Simulation summary

According to r²SCAN, Rh2VSn in I4/mmm has a mean force-constant self-term for Rh of 139 N/m, a mean force-constant self-term for V of 129 N/m and a mean force-constant self-term for Sn of 184 N/m. At the r²SCAN level, Gd2SiO4Te in Pbcm shows a mean force-constant self-term for Gd of 155 N/m, a mean force-constant self-term for Si of 691 N/m, a mean force-constant self-term for O of 259 N/m and a mean force-constant self-term for Te of 106 N/m. At the r²SCAN level, CuPSe in Pnma shows a mean force-constant self-term for Cu of 92 N/m, a mean force-constant self-term for P of 162 N/m and a mean force-constant self-term for Se of 146 N/m. According to r²SCAN, K2Cu2ThS4 in C2/m has a mean force-constant self-term for K of 31 N/m, a mean force-constant self-term for Cu of 47 N/m, a mean force-constant self-term for Th of 198 N/m and a mean force-constant self-term for S of 101 N/m. According to r²SCAN+rVV10, CdBeTe$_2$ in I$\bar{4}$2d has a mean force-constant self-term for Cd of 82 N/m, a mean force-constant self-term for Be of 94 N/m and a mean force-constant self-term for Te of 124 N/m. According to r²SCAN+U, ScGa$_2$MoO$_6$ in C2/c has a mean force-constant self-term for Sc of 258 N/m, a mean force-constant self-term for Ga of 358 N/m, a mean force-constant self-term for Mo of 357 N/m and a mean force-constant self-term for O of 236 N/m. At the r²SCAN+U level, ZnMnCr2F8 in C2/m shows a mean force-constant self-term for Zn of 165 N/m, a mean force-constant self-term for Mn of 157 N/m, a mean force-constant self-term for Cr of 240 N/m and a mean force-constant self-term for F of 106 N/m. At the r²SCAN level, strontium sulfoapatite (Sr$_{10}$(PO$_4$)$_6$S) shows a mean force-constant self-term for Sr of 115 N/m, a mean force-constant self-term for P of 1011 N/m, a mean force-constant self-term for O of 316 N/m and a mean force-constant self-term for S of 88 N/m. At the r²SCAN level, ZnSiAsP in Cc shows a mean force-constant self-term for Zn of 114 N/m, a mean force-constant self-term for Si of 229 N/m, a mean force-constant self-term for As of 191 N/m and a mean force-constant self-term for P of 205 N/m. According to r²SCAN+rVV10, Pr$_3$Au$_3$Sb$_4$ in I$\bar{4}$3d has a mean force-constant self-term for Pr of 101 N/m, a mean force-constant self-term for Au of 100 N/m and a mean force-constant self-term for Sb of 106 N/m. At the r²SCAN+U level, FeTiSbO$_6$ in P4$_2$nm shows a mean force-constant self-term for Fe of 232 N/m, a mean force-constant self-term for Ti of 301 N/m, a mean force-constant self-term for Sb of 551 N/m and a mean force-constant self-term for O of 227 N/m. At the r²SCAN level, ordered Hg$_{0.5}$Zn$_{0.5}$Se$_2$C$_2$N$_2$ in I$\bar{4}$ shows a mean force-constant self-term for Hg of 68 N/m, a mean force-constant self-term for Zn of 178 N/m, a mean force-constant self-term for C of 738 N/m, a mean force-constant self-term for N of 672 N/m and a mean force-constant self-term for Se of 167 N/m.